DFT results

Ag$_3$CrO$_6$ in Cmc2$_1$, No. 36 by DFT-r2SCAN => theoretical band-gap energy 0.00 eV
Ta$_4$VPd in Amm2, No. 38, uniaxial strain ε = +1% along [100] by DFT-PBEsol => cell volume per atom 16.4 A^3/atom
yellow-phase cesium lead iodide by r2SCAN+rVV10 => number of 5p electrons per cesium atom in filled states 6.0, Cs 5p-band center vs. VBM (occupied states) -7.44 eV, number of 6s electrons per lead atom in filled states 2.0, Pb 6s-band center vs. VBM (occupied states) -6.82 eV, number of 6p electrons per lead atom in filled states 1.6, number of 5p electrons per iodine atom in filled states 5.4
TiN (titanium nitride) in P6$_3$/mmc, No. 194 by DFT-r2SCAN => interband ε$_2$ at 3 eV 4.8, interband ε$_2$ at 5 eV 4.4
amorphous silicon zirconium oxynitride (Zr/(Si+Zr) = 0.12, N/(N+O) = 0.78) by r2SCAN with HSE06's shift (remark: a learned potential made the glass) => theoretical Tauc gap 3.498 eV, refractive index at a wavelength of 633 nm 2.073
Cu$_3$MgO$_4$ in Pmm2, No. 25 by r2SCAN+U => average Bader volume of Cu 9.5 Å3, average Bader volume of Mg 4.5 Å3, average Bader volume of O 11.6 Å3
LiSbS$_2$ in C2/c, No. 15 by HSE06+SOC => Seebeck coefficient along the maximum-conductivity direction at zero doping and T = 600 K -100 μV/K, Seebeck coefficient along the maximum-conductivity direction at zero doping and T = 900 K -114 μV/K, S (undoped, second-best conducting axis, 600 K) -110 μV/K, S (undoped, second-best conducting axis, 900 K) -142 μV/K, thermopower S at 600 K (undoped, direction of third-highest electrical conductivity) 695 μV/K, thermopower S at 900 K (undoped, direction of third-highest electrical conductivity) 497 μV/K
ScFe$_3$Si$_2$ in P6/mmm, No. 191 by DFT-r2SCAN => absorption cross section per unit volume of a small sphere in water from 400 to 700 nm 15 μm²/μm³, absorption cross section per unit volume of a small sphere in water from 700 to 1350 nm 4.3 μm²/μm³
MgGa$_2$Te$_4$ in P$\bar{4}$2m, No. 111 by r2SCAN+rVV10 shifted to the HSE06 gap => theoretical absorption edge offset above E$_g$ 0.15 eV, direct absorption onset at α = 10 μm⁻¹ 2.44 eV, α$_{dir}$(589 nm) 4.7 per μm, theoretical maximum power conversion efficiency of a 0.5 μm thick solar cell from direct absorption 27.6 %
TiGe in Cmcm, No. 63, elements: metals by DFT-r2SCAN => E$_{form}$ of the lowest-energy stoichiometric antisite pair 4.39 eV
InAsSe$_3$ in C2/m, No. 12, mobile electrons by HSE06+SOC => thermoelectric power (TEP) at 300 K with doping of 1e+18 per cubic centimetre -420 μV/K, thermoelectric power (TEP) at 300 K with doping of 1e+19 per cubic centimetre -228 μV/K, thermoelectric power (TEP) at 300 K with doping of 1e+20 per cubic centimetre -79 μV/K
MoNiAg$_2$Al$_6$ in Amm2, No. 38, under 3 GPa by DFT-HSE06 => cell volume per atom 14.7 A^3/atom
Ga$_2$S$_2$Te in Cc, No. 9 by DFT-r2SCAN => theoretical band-gap energy 2.17 eV
Zn3GaRhO6 in R3m by DFT-r2SCAN => maximum phonon frequency 718 cm-1, highest LO phonon frequency at Γ 673 cm-1, mean phonon frequency 359 cm-1, Debye temperature from the mean phonon frequency 688 K, width of the widest forbidden frequency range between phonon bands 0 cm-1, zero-point energy correction 66.7 meV atom⁻¹
RbCa$_2$Cl$_5$ in Immm, No. 71 by DFT-HSE06 => theoretical E$_g$^dir 6.149 eV
Ba5Rh6O18 in Im-3, (110) surface by DFT-r2SCAN => E$_{surf}$ 0.67 J/m^2